{"compound": "tetragonal MgLi2TiSe4", "space_group": "I-4", "method": "PET-MAD-S 1.6 (machine-learned potential)", "conventional cell volume (Z = 2) [Å³]": 398.1, "volume per atom [Å³]": 24.88}